| Compound | Space group | Theory | Result |
|---|---|---|---|
| orthorhombic perovskite GdGaO3 | - | DFT-r2SCAN | second-order elastic constant C44 101 GPa; second-order elastic constant C55 78.8 GPa; second-order elastic constant C66 126 GPa |
| PrNi2In | Pmma | DFT-r2SCAN | second-order elastic constant C44 43.2 GPa; second-order elastic constant C55 9.7 GPa; second-order elastic constant C66 72.7 GPa |
| tetragonal ordered Ni3Sb0.5As0.5 | P4/mmm, tetragonal | DFT-r2SCAN | second-order elastic constant C11 253 GPa; second-order elastic constant C12 145 GPa; second-order elastic constant C13 136 GPa; second-order elastic constant C33 245 GPa; second-order elastic constant C44 71.3 GPa; second-order elastic constant C66 71.5 GPa |
| monoclinic C3H2N2O3 | P21/c, monoclinic | r²SCAN+rVV10 | second-order elastic constant C44 3.0 GPa; second-order elastic constant C55 11.1 GPa; second-order elastic constant C66 16.0 GPa; second-order elastic constant C15 0.6 GPa; second-order elastic constant C25 0.0 GPa; second-order elastic constant C35 2.4 GPa |
| La3Pd4Cu2 | C2/m | DFT-r2SCAN | second-order elastic constant C11 105 GPa; second-order elastic constant C12 84.5 GPa; second-order elastic constant C13 63.8 GPa; second-order elastic constant C22 134 GPa; second-order elastic constant C23 82.3 GPa; second-order elastic constant C33 105 GPa |
| tetragonal Nb-Ni-Ga compound NbNi12Ga3 | P4/mmm, tetragonal | DFT-r2SCAN | second-order elastic constant C11 298 GPa; second-order elastic constant C12 163 GPa; second-order elastic constant C13 172 GPa; second-order elastic constant C33 281 GPa; second-order elastic constant C44 134 GPa; second-order elastic constant C66 127 GPa |
| monoclinic platinum tin oxide PtSnO4 | P2/m, monoclinic | DFT-r2SCAN | second-order elastic constant C46 -17.7 GPa |
| monoclinic Sc-Mg compound Sc5Mg | Cm, monoclinic | DFT-r2SCAN | second-order elastic constant C11 91.0 GPa; second-order elastic constant C12 30.9 GPa; second-order elastic constant C13 33.8 GPa; second-order elastic constant C22 91.3 GPa; second-order elastic constant C23 40.6 GPa; second-order elastic constant C33 84.9 GPa |